Computed values

LiMnSb (P4/nmm) was studied in PBEsol+DMFT, where its largest lasting moment of a d shell in the paramagnet equals 4.732 μB and its largest instantaneous moment of a d shell equals 4.761 μB.
Within PBEsol+DMFT, ZrNiSi (P-62m) is found to have a largest lasting moment of a d shell in the paramagnet of 0.076 μB, a largest instantaneous moment of a d shell of 1.028 μB and a mass enhancement of the quasiparticles of 1.181.
MnNi2 (Cmcm) was studied in PBEsol+DMFT (remark: not the ground state), where its largest lasting moment of a d shell in the paramagnet equals 2.758 μB and its largest instantaneous moment of a d shell equals 3.144 μB.
Within PBEsol+DMFT, W5Mn3 (I4/mmm) (lattice parameters set to Fe5Mn3 values) is found to have a largest lasting moment of a d shell in the paramagnet of 0.237 μB, a largest instantaneous moment of a d shell of 1.793 μB and a mass enhancement of the quasiparticles of 1.189.
LiZrCoSi (P42/mmc) was studied in PBEsol+DMFT, where its largest lasting moment of a d shell in the paramagnet equals 0.309 μB, its largest instantaneous moment of a d shell equals 1.418 μB and its mass enhancement of the quasiparticles equals 1.513.
Within PBEsol+DMFT, Zr substituting for Lu in LuMoO4 (C2/c) (1 in 4) is found to have a largest lasting moment of a d shell in the paramagnet of 1.586 μB and a largest instantaneous moment of a d shell of 2.047 μB.
Ti6SeO5 (P-62m) (-2% (10-10) biaxial strain) was studied in PBEsol+DMFT, where its largest lasting moment of a d shell in the paramagnet equals 0.043 μB and its largest instantaneous moment of a d shell equals 1.486 μB.
The (001) surface of TlNiO3 (Pnma) (5.2 Å film) was studied in PBEsol+DMFT, where its largest lasting moment of a d shell in the paramagnet equals 0.980 μB, its largest instantaneous moment of a d shell equals 1.391 μB and its mass enhancement of the quasiparticles equals 3.552.
YFe2Ge2 (I4/mmm) (biaxially strained by +2.25% in the (001) plane, cell otherwise fixed) was studied in PBEsol+DMFT, where its largest lasting moment of a d shell in the paramagnet equals 0.612 μB, its largest instantaneous moment of a d shell equals 1.842 μB and its mass enhancement of the quasiparticles equals 1.665.
Within PBEsol+DMFT, MnCo3Ga2 (Cmmm) is found to have a largest lasting moment of a d shell in the paramagnet of 3.426 μB and a largest instantaneous moment of a d shell of 3.610 μB.
Y3Co7Au2 (R-3m) was studied in PBEsol+DMFT, where its largest lasting moment of a d shell in the paramagnet equals 0.645 μB, its largest instantaneous moment of a d shell equals 1.565 μB and its mass enhancement of the quasiparticles equals 2.067.
Within PBEsol+DMFT, Ni3Pt (I4/mmm) is found to have a largest lasting moment of a d shell in the paramagnet of 0.312 μB, a largest instantaneous moment of a d shell of 1.053 μB and a mass enhancement of the quasiparticles of 1.923.
RbMoTeO6 (P312) was studied in PBEsol+DMFT, where its largest lasting moment of a d shell in the paramagnet equals 0.363 μB, its largest instantaneous moment of a d shell equals 1.593 μB and its mass enhancement of the quasiparticles equals 1.579.
MoW2B6 (R-3m) was studied in PBEsol+DMFT, where its largest lasting moment of a d shell in the paramagnet equals 0.164 μB, its largest instantaneous moment of a d shell equals 1.747 μB and its mass enhancement of the quasiparticles equals 1.052.
An Au dopant on an Ir site (AuIr) in MnIrPtGa (I-4m2) (1 out of 8) was studied in PBEsol+DMFT, where its largest lasting moment of a d shell in the paramagnet equals 3.712 μB and its largest instantaneous moment of a d shell equals 3.848 μB.
Within PBEsol+DMFT, BaNi2Al2 (C2/m) (lattice parameters set to BaNi2Ga2 values) is found to have a largest lasting moment of a d shell in the paramagnet of 0.044 μB, a largest instantaneous moment of a d shell of 0.928 μB and a mass enhancement of the quasiparticles of 1.133.
Ir5Co3 (Cmmm) was studied in PBEsol+DMFT, where its largest lasting moment of a d shell in the paramagnet equals 0.695 μB and its largest instantaneous moment of a d shell equals 1.620 μB.
Within PBEsol+DMFT, Mn2Pb3Se3Te2 (R-3m) is found to have a largest lasting moment of a d shell in the paramagnet of 4.837 μB and a largest instantaneous moment of a d shell of 4.854 μB.
Within PBEsol+DMFT, V6O (P-31m) is found to have a largest lasting moment of a d shell in the paramagnet of 0.334 μB, a largest instantaneous moment of a d shell of 1.937 μB and a mass enhancement of the quasiparticles of 1.416.
Nb2Co2GaAs (I-42d) was studied in PBEsol+DMFT, where its largest lasting moment of a d shell in the paramagnet equals 0.000 μB and its largest instantaneous moment of a d shell equals 1.713 μB.
Li2MnCl4 (I-42m) (+2.4% (001) biaxial strain) was studied in PBEsol+DMFT, where its largest lasting moment of a d shell in the paramagnet equals 4.840 μB and its largest instantaneous moment of a d shell equals 4.856 μB.
Within PBEsol+DMFT, a (010)-oriented surface of Nb3Pd (Cmmm) (4.4 Å slab) is found to have a largest lasting moment of a d shell in the paramagnet of 0.161 μB, a largest instantaneous moment of a d shell of 1.773 μB and a mass enhancement of the quasiparticles of 1.143.
Within PBEsol+DMFT, Ge substituting for Si in La3FeAl3Si2 (P31m) (1 in 6) is found to have a largest lasting moment of a d shell in the paramagnet of 0.876 μB and a largest instantaneous moment of a d shell of 1.980 μB.
Fe3CoMn2 (C2/m) (+1.6% (001) biaxial strain) was studied in PBEsol+DMFT, where its largest lasting moment of a d shell in the paramagnet equals 1.070 μB, its largest instantaneous moment of a d shell equals 2.331 μB and its mass enhancement of the quasiparticles equals 2.144.